Computed values

At the r2SCAN level, the (111) surface of La3YO6 (Ia-3) (ending in 3 O over 3 O and 3 O) shows a shift of the outer O atoms toward the vacuum, relative to the slab midplane of -0.13 Å.

At the r2SCAN+rVV10 with HSE06 band edges level, Mg-site Li (Li_Mg) in cubic ordered Mg0.75Zn0.25Te (P-43m, cubic) (optimal growth conditions for forming the defect) (remark: further charges may be stable) shows a formation energy for E_F in the middle of the band gap of 0.18 eV.